First-principles data

Crystal, Symmetry, Method, Result
MgPd₆In, I4mm, r²SCAN, average Mg Bader charge 1.61 e; average Pd Bader charge -0.41 e; average In Bader charge 0.85 e
Nb₃Pt₄Ga₂, C2/m, r²SCAN, average Nb Bader charge 1.21 e; average Pt Bader charge -1.10 e; average Ga Bader charge 0.38 e
Ni₂IrZn₃, P-3m1, r²SCAN, average Ni Bader charge -0.11 e; average Ir Bader charge -0.95 e; average Zn Bader charge 0.39 e
LaZn2Si2, I4/mmm, r²SCAN, average La Bader charge 1.43 e; average Zn Bader charge 0.07 e; average Si Bader charge -0.78 e
CoPt2, Pnma, r²SCAN, average Co Bader charge 0.66 e; average Pt Bader charge -0.33 e
CsHPO₃F (caesium hydrogen monofluorophosphate), P-1, r²SCAN, average Cs Bader charge 0.93 e; average H Bader charge 0.66 e; average P Bader charge 3.87 e; average O Bader charge -1.53 e; average F Bader charge -0.85 e
Ca3Ag3P, Cmcm, r²SCAN, average Ca Bader charge 1.40 e; average Ag Bader charge -0.68 e; average P Bader charge -2.15 e
K₃PbNp₃S₈, R-3m, r2SCAN+rVV10, average K Bader charge 0.82 e; average Pb Bader charge 1.00 e; average Np Bader charge 2.00 e; average S Bader charge -1.18 e
CuCdVO₄, Cmcm, r²SCAN, average Cu Bader charge 0.82 e; average Cd Bader charge 1.40 e; average V Bader charge 2.23 e; average O Bader charge -1.11 e
YRh2Ir, R-3m, r²SCAN, average Y Bader charge 1.76 e; average Rh Bader charge -0.52 e; average Ir Bader charge -0.73 e
Ca₃MgU₂N₆, C2/m, r²SCAN, average Ca Bader charge 1.46 e; average Mg Bader charge 1.71 e; average U Bader charge 2.32 e; average N Bader charge -1.79 e
K4EuP2S8, Ibam, r2SCAN+rVV10, average K Bader charge 0.84 e; average Eu Bader charge 1.52 e; average P Bader charge 1.62 e; average S Bader charge -1.01 e
TbBr (terbium monobromide), R-3m, r2SCAN+rVV10, average Tb Bader charge 0.73 e; average Br Bader charge -0.73 e
Sc₅Bi₂As₂, Cmce, r²SCAN, average Sc Bader charge 1.46 e; average Bi Bader charge -1.69 e; average As Bader charge -1.96 e
Sc4CuC2Sb, P-6m2, r²SCAN, average Sc Bader charge 1.64 e; average Cu Bader charge -1.13 e; average C Bader charge -2.22 e; average Sb Bader charge -0.99 e
Co₄Ni₈Pt, C2/m, r²SCAN, average Co Bader charge 0.23 e; average Ni Bader charge -0.02 e; average Pt Bader charge -0.75 e